| Formula | Space group | System | Functional | Remark | Result |
|---|---|---|---|---|---|
| Sc-Co-Ir-In compound ScCoIrIn | F-43m, No. 216 | - | r²SCAN | - | energy above the convex hull 85 meV atom⁻¹; atomization energy per atom 5.07 eV atom⁻¹; N(EF) 0.35 per eV per atom; unrenormalized Sommerfeld coefficient γ0 3.28 mJ/(mol K²); mass per unit volume 10.59 g/cm³; formation energy with SOC -0.492 eV atom⁻¹ |
| La5Ir2Sn | I4/mcm | - | r²SCAN | - | energy above the convex hull 6 meV atom⁻¹; atomization energy per atom 5.43 eV atom⁻¹; N(EF) 0.89 per eV per atom; unrenormalized Sommerfeld coefficient γ0 16.72 mJ/(mol K²); mass per unit volume 8.47 g/cm³; formation energy with SOC -0.776 eV atom⁻¹ |
| normal spinel Mg2SnO4 | Fd-3m | - | r²SCAN | - | isochoric molar heat capacity at 50 K 11.2 J/(mol K); isochoric molar heat capacity at 100 K 40.6 J/(mol K); isochoric molar heat capacity at 200 K 98.0 J/(mol K); isochoric molar heat capacity at 298 K 129.5 J/(mol K); isochoric molar heat capacity at 600 K 161.0 J/(mol K); isochoric molar heat capacity at 1000 K 169.4 J/(mol K) |
| Li2Pt3Sb2 | R3m | - | r²SCAN | - | energy above the convex hull 57 meV atom⁻¹; atomization energy per atom 4.22 eV atom⁻¹; N(EF) 0.43 per eV per atom; unrenormalized Sommerfeld coefficient γ0 7.14 mJ/(mol K²); mass per unit volume 11.55 g/cm³; formation energy with SOC -0.565 eV atom⁻¹ |
| Bi2Sc4AsTe | P2/m, No. 10 | - | r2SCAN+rVV10 | - | energy above the convex hull 65 meV atom⁻¹; atomization energy per atom 4.59 eV atom⁻¹; N(EF) 0.33 per eV per atom; unrenormalized Sommerfeld coefficient γ0 6.16 mJ/(mol K²); mass per unit volume 6.75 g/cm³; formation energy with SOC -1.141 eV atom⁻¹ |
| Sc-Pd-Zn compound Sc2PdZn3 | Fmmm, No. 69 | - | r²SCAN | - | energy above the convex hull 41 meV atom⁻¹; atomization energy per atom 3.29 eV atom⁻¹; N(EF) 0.49 per eV per atom; unrenormalized Sommerfeld coefficient γ0 6.96 mJ/(mol K²); mass per unit volume 6.40 g/cm³ |
| perovskite YTiO3 | Pnma | - | r2SCAN+U | - | phonon entropy Sph(50 K) 4.0 J/(mol K); phonon entropy Sph(100 K) 19.5 J/(mol K); phonon entropy Sph(200 K) 59.0 J/(mol K); phonon entropy Sph(298 K) 94.5 J/(mol K); phonon entropy Sph(600 K) 170.5 J/(mol K); phonon entropy Sph(1000 K) 232.0 J/(mol K) |
| platinum chromium telluride (PtCr2Te6) | P-31m, No. 162 | - | r2SCAN+rVV10 | - | energy above the convex hull 26 meV atom⁻¹; atomization energy per atom 3.55 eV atom⁻¹; N(EF) 0.44 per eV per atom; unrenormalized Sommerfeld coefficient γ0 9.45 mJ/(mol K²); mass per unit volume 7.54 g/cm³; formation energy with SOC -0.368 eV atom⁻¹ |
| Hf-Rh-Au compound Hf3Rh2Au3 | P-62m, No. 189 | - | r²SCAN | - | energy above the convex hull 34 meV atom⁻¹; atomization energy per atom 5.77 eV atom⁻¹; N(EF) 0.52 per eV per atom; unrenormalized Sommerfeld coefficient γ0 9.84 mJ/(mol K²); mass per unit volume 15.32 g/cm³; formation energy with SOC -0.757 eV atom⁻¹ |
| Eu-Ag-Bi compound EuAgBi | P6_3/mmc, No. 194 | - | r2SCAN+rVV10 | - | energy above the convex hull 16 meV atom⁻¹; atomization energy per atom 3.39 eV atom⁻¹; N(EF) 0.16 per eV per atom; unrenormalized Sommerfeld coefficient γ0 1.14 mJ/(mol K²); mass per unit volume 9.35 g/cm³; formation energy with SOC -0.668 eV atom⁻¹ |
| Ba-Pd-In compound BaPd2In | Pmmn, No. 59 | - | ab initio molecular dynamics (r2SCAN, at a learned potential's melting point) | - | enthalpy of fusion from ab initio molecular dynamics 60.4 kJ/mol; volume expansion on melting ΔV/Vs -2.2 %; solid-phase volume Vs at the calculated Tm (AIMD) 27.27 Å³/atom; DFT-MD liquid density ρL at the computed Tm 7.24 g/cm³; atom-averaged self-diffusivity of the melt at the predicted melting point from first-principles molecular dynamics 0.7 10⁻⁵ cm²/s; liquid-phase Fermi-level DOS from first-principles molecular dynamics at the computed melting point 0.45 per eV and atom |
| magnesium palladium silicide (Mg2PdSi) | R3m, No. 160 | - | r²SCAN | - | energy above the convex hull 51 meV atom⁻¹; atomization energy per atom 3.48 eV atom⁻¹; N(EF) 0.26 per eV per atom; unrenormalized Sommerfeld coefficient γ0 2.48 mJ/(mol K²); mass per unit volume 4.31 g/cm³ |
| copper platinum scandium oxide (CuPt2ScO6) | P-1, No. 2 | - | PET-OMat, harmonic, on a structure that the potential relaxed and DFT didn't | - | upper edge divided by lower edge of the lowest-frequency gap in the phonon spectrum computed with a machine-learning force field (1 without a gap) 1; zero-point energy from a machine-learned potential 67.0 meV atom⁻¹; vibrational entropy at 298 K from a machine-learning potential 187 J/(mol K) |
| amorphous Sb19Se47S34 | - | - | r2SCAN+rVV10 | a learned potential made the glass | S_vib(300 K) 4.88 k_B per atom; zero-point energy 28.9 meV atom⁻¹ |
| Sc-V-Ni compound Sc3VNi12 | P4/mmm, No. 123 | - | r²SCAN | - | energy above the convex hull 20 meV atom⁻¹; atomization energy per atom 4.87 eV atom⁻¹; N(EF) 0.46 per eV per atom; unrenormalized Sommerfeld coefficient γ0 17.4 mJ/(mol K²); mass per unit volume 7.72 g/cm³ |
| CsCl-type AlRu | - | - | PBEsol+DMFT | - | coefficient of the T-linear term in the electronic heat capacity 4.694 mJ/(mol K²) |
| SnNb2C MAX phase | - | - | r²SCAN | - | gravimetric heat capacity (T = 300 K) 0.275 J/g·K; molar electronic heat capacity Ce 1.2 J/(mol K) |
| Rh-Co compound Rh3Co | Pm-3m, No. 221 | +1.5% uniaxial strain along [110] | PBEsol+DMFT | - | coefficient of the T-linear term in the electronic heat capacity 26.472 mJ/(mol K²) |
| Y-Pd-Ga compound Y3Pd2Ga | P4/mmm, No. 123 | - | PBEsol+DMFT | - | coefficient of the T-linear term in the electronic heat capacity 8.346 mJ/(mol K²) |
| Ga2Se3O12 | R-3, No. 148 | - | r²SCAN | - | isochoric molar heat capacity at 50 K 51 J/(mol K); isochoric molar heat capacity at 100 K 133 J/(mol K); isochoric molar heat capacity at 200 K 241 J/(mol K); isochoric molar heat capacity at 298 K 303 J/(mol K); isochoric molar heat capacity at 600 K 379 J/(mol K); isochoric molar heat capacity at 1000 K 406 J/(mol K) |
| Y-Ir-Cu-Al compound Y2Ir3CuAl4 | P-4m2, No. 115 | - | r²SCAN | - | energy above the convex hull 70 meV atom⁻¹; atomization energy per atom 5.62 eV atom⁻¹; N(EF) 0.57 per eV per atom; unrenormalized Sommerfeld coefficient γ0 13.5 mJ/(mol K²); mass per unit volume 8.72 g/cm³; formation energy with SOC -0.823 eV atom⁻¹ |
| CaSF | Cmce, No. 64 | - | r²SCAN | - | phonon entropy Sph(50 K) 3.9 J/(mol K); phonon entropy Sph(100 K) 19.5 J/(mol K); phonon entropy Sph(200 K) 53.4 J/(mol K); phonon entropy Sph(298 K) 78.9 J/(mol K); phonon entropy Sph(600 K) 128.1 J/(mol K); phonon entropy Sph(1000 K) 165.6 J/(mol K) |
| La-Mg-Al compound La2MgAl3 | P6_3/mmc, No. 194 | - | r²SCAN | - | energy above the convex hull 0.0 meV atom⁻¹; atomization energy per atom 3.84 eV atom⁻¹; N(EF) 0.47 per eV per atom; unrenormalized Sommerfeld coefficient γ0 6.60 mJ/(mol K²); mass per unit volume 4.49 g/cm³ |
| barium iridium oxide (BaIr2O5) | Imma, No. 74 | - | PET-OMat, harmonic, on a structure that the potential relaxed and DFT didn't | - | upper edge divided by lower edge of the lowest-frequency gap in the phonon spectrum computed with a machine-learning force field (1 without a gap) 1.09; zero-point energy from a machine-learned potential 58.4 meV atom⁻¹; vibrational entropy at 298 K from a machine-learning potential 192.8 J/(mol K) |
| Ba3Sr12In | P4/mmm | - | r²SCAN | - | energy above the convex hull 41 meV atom⁻¹; atomization energy per atom 1.93 eV atom⁻¹; N(EF) 0.35 per eV per atom; unrenormalized Sommerfeld coefficient γ0 13.3 mJ/(mol K²); mass per unit volume 3.03 g/cm³ |
| BiCdS2Br | C2/m | - | r²SCAN | - | isochoric molar heat capacity at 50 K 53.5 J/(mol K); isochoric molar heat capacity at 100 K 88.0 J/(mol K); isochoric molar heat capacity at 200 K 112.0 J/(mol K); isochoric molar heat capacity at 298 K 118.5 J/(mol K); isochoric molar heat capacity at 600 K 123.0 J/(mol K); isochoric molar heat capacity at 1000 K 124.0 J/(mol K) |
| Sn4VS6Se4 | P3m1, No. 156 | - | PBEsol+DMFT | - | coefficient of the T-linear term in the electronic heat capacity 86.03 mJ/(mol K²) |
| Ru-Sn compound Ru3Sn7 | Im-3m, No. 229 | - | r²SCAN | - | gravimetric heat capacity (T = 300 K) 0.218 J/g·K; molar electronic heat capacity Ce 3 J/(mol K) |
| Ru-In compound RuIn2 | P4/mmm, No. 123 | - | PBEsol+DMFT | - | coefficient of the T-linear term in the electronic heat capacity 3.441 mJ/(mol K²) |
| cesium sodium lanthanum chloride (Cs3Na2LaCl9) | P-3m1, No. 164 | - | r2SCAN+rVV10 | - | energy above the convex hull 84 meV atom⁻¹; atomization energy per atom 3.61 eV atom⁻¹; N(EF) 0.47 per eV per atom; unrenormalized Sommerfeld coefficient γ0 16.7 mJ/(mol K²); mass per unit volume 3.16 g/cm³ |
| plutonium cadmium antimonide (PuCdSb2) | P4/nmm, No. 129 | - | r2SCAN+rVV10 | - | energy above the convex hull 0.0 meV atom⁻¹; atomization energy per atom 3.21 eV atom⁻¹; N(EF) 0.57 per eV per atom; unrenormalized Sommerfeld coefficient γ0 5.40 mJ/(mol K²); mass per unit volume 9.70 g/cm³; formation energy with SOC -0.517 eV atom⁻¹ |
| SnY4Te2S | Imma, No. 74 | - | r2SCAN+rVV10 | - | energy above the convex hull 51 meV atom⁻¹; atomization energy per atom 5.21 eV atom⁻¹; N(EF) 0.38 per eV per atom; unrenormalized Sommerfeld coefficient γ0 7.12 mJ/(mol K²); mass per unit volume 5.79 g/cm³; formation energy with SOC -1.594 eV atom⁻¹ |